Calculated properties

[DFT-r2SCAN] UAl2 in Fd-3m: reflectance dip wavelength = 440 nm, reflectance R(λ_dip) = 57 %
[r2SCAN+U] UK3Br6 in #14: U-projected spin moment magnitude from a calculation with spin-orbit coupling = 2.68 μ_B, total spin mag. moment incl. SO coupling = 2.90 μB per formula unit
[DFT-r2SCAN] Ir5Nb in #65: bulk modulus = 344 GPa
[r2SCAN with HSE06 band edges] AgSrP in #194, phosphorus self-interstitial, optimal growth conditions for forming the defect (remark: further charges may be stable): formation energy E_f of the defect with charge 0 for a Fermi level at the top of the valence band = 1.50 eV, formation energy E_f of the defect with charge -1 for a Fermi level at the top of the valence band = 1.50 eV, formation energy E_f of the defect with charge -2 for a Fermi level at the top of the valence band = 2.53 eV, formation energy E_f of the defect with charge -3 for a Fermi level at the top of the valence band = 3.45 eV
[DFT-r2SCAN] Zn2PtLaGe in #44: volume-normalised absorption cross-section of a small spherical particle in water over 400–700 nm = 20 μm²/μm³, volume-normalised absorption cross-section of a small spherical particle in water over 700–1350 nm = 6.1 μm²/μm³
[r2SCAN+DMFT at 600 K with a fixed double counting] Al4Rh3Fe in #123 (remark: with mostly assumed scattering): paramagnetic-state power factor at 600 K from dynamical mean-field theory = 12.6 μW/(cm K²)
[r2SCAN + spin-orbit coupling] MgB12C2 in C2/c: valence-band spin splitting = 0.00 meV, valence-band spin-splitting strength α_v = 0.00 eV Å, conduction-band spin splitting = 0.00 meV, spin-splitting coefficient α_CB = 0.00 eV Å
[DFT-r2SCAN] Zn7AuLa2 in #115: lightness in the CIE L*a*b* color space = 81, CIELAB red-green coordinate a* = 4, CIE b* = 2, chroma C* = 4